First-principles data

PBEsol on HSE06 bands + SOC gives holes in hexagonal Li2O2 [P63/mmc] (remark: At their thermal speed the carriers would travel less than 0.5 nm between collisions, so transport in bands, which the calculation assumes, doesn't hold) a density of states mass of all valleys at 300 K of 8.5 m_e, an effective density of states at 300 K of 62 ×10¹⁹ per cm³, a modelled Seebeck coefficient at 1e18 per cm3 at 300 K of 710 μV/K, a modelled highest power factor at 300 K of 8.7 μW/(cm K²), an electronic permittivity of 2.70 and a static permittivity of 8.6.
PBEsol on HSE06 bands + SOC predicts that p-type transport in InSiTe3 [#162] has a density of states mass of all valleys at 300 K of 0.36 m_e, an effective density of states at 300 K of 0.55 ×10¹⁹ per cm³, a modelled Seebeck coefficient at 1e18 per cm3 at 300 K of 350 μV/K, a modelled highest power factor at 300 K of 9.5 μW/(cm K²), an electronic permittivity of 11.8 and a static permittivity of 19.0.